DFT results

InHf4N3 (P63/mmc)
functional: DFT-r2SCAN
conventional cell volume (16 atoms): 226.1 Å³

HgBaRbSb (#216)
functional: DFT (LDA)
conventional cell volume (16 atoms): 544.6 Å³

Pt5Mn (#65)
functional: DFT-r2SCAN
unit cell volume: 181.2 Å³
number of atoms in the cell: 12
volume per atom: 15.10 Å³

PdNiSr4Ra2O10 (#12)
functional: DFT-PBEsol
cell volume V (Z = 2): 534.8 Å³
volume per atom: 14.86 Å³

Pt3LuGe (#99)
functional: MACE-MPA-0 (machine-learned potential)
conventional cell volume: 94.88 Å³
number of formula units Z: 1

ZnHg2STe2 (#8)
functional: DFT-r2SCAN
volume of the conventional unit cell: 356.0 Å³
number of formula units Z: 2

Na2K3Cl5 (#71)
functional: MACE-MPA-0+D3(BJ) (machine-learned potential)
cell volume V: 544.9 Å³
number of formula units Z: 2

PbHgSSe (#10)
functional: DFT-PBEsol
unit cell volume: 270.8 Å³
number of formula units Z: 2

Ta2Si (#140)
functional: DFT-PBE
unit cell volume: 195.0 Å³
number of atoms in the cell: 12

ScMgAgF6 (#163)
functional: DFT-r2SCAN
volume of the conventional unit cell (Z = 2): 252.7 Å³

SnZnNi6 (#187)
functional: MACE-MPA-0 (machine-learned potential)
volume of the conventional unit cell: 97.88 Å³
number of atoms in the cell: 8
volume per atom: 12.23 Å³

Al2Ga4PN5 (#5)
functional: DFT-PBEsol
unit cell volume (24 atoms): 297.3 Å³
volume per atom: 12.39 Å³

CdPt4 (#166)
functional: DFT-PBEsol
conventional cell volume (hexagonal axes, 15 atoms): 233.9 Å³

Ni9Pt2Fe (#65)
functional: DFT-PBE
cell volume V (Z = 2): 284.5 Å³

CdZn3STe3 (#160)
functional: DFT-PBEsol
unit cell volume (hexagonal axes, 24 atoms): 648.6 Å³

HgPtGd (#62)
functional: PBE+U
unit cell volume: 271.4 Å³
number of atoms in the cell: 12
volume per atom: 22.62 Å³

Ga5AuTe8 (#111)
functional: PET-OMat-S (machine-learned potential)
unit-cell volume (14 atoms): 450.4 Å³

HfScCu (P4/mmm)
functional: DFT-HSE06
cell volume: 116.2 Å³
number of formula units Z: 2

TaInF8 (#147)
functional: r²SCAN+rVV10
volume of the unit cell (40 atoms): 528.8 Å³

Sr2Si3 (#63)
functional: DFT-PBEsol
cell volume: 475.8 Å³
number of formula units Z: 4
volume per atom: 23.79 Å³

RhLaH5 (#71)
functional: r²SCAN+rVV10
cell volume V (Z = 2): 134.0 Å³

alpha-Sn
functional: BLYP
unit-cell volume (8 atoms): 320.4 Å³

WZ InP
functional: DFT (LDA)
cell volume: 99.56 Å³
number of atoms in the cell: 4

Ni4GeSi3 (#146)
functional: DFT-r2SCAN
unit-cell volume (hexagonal axes): 276.8 Å³
number of formula units Z: 3